Simulation summary

With r2SCAN meta-GGA, we obtain for orthorhombic Ga1 Mn3 V4 in Pmmm a distance between the nearest vanadium and manganese atoms of 2.57 Å and a distance between the nearest vanadium and gallium atoms of 2.61 Å.

With PET-OMat-S+D3(BJ) (machine-learned potential), we obtain for monoclinic C10 F8 in P21/c (+2.4% uniaxial strain along [010]) a strain energy Es of 0.062 meV per atom and a uniaxial normal stress (compression negative) of 0.082 GPa.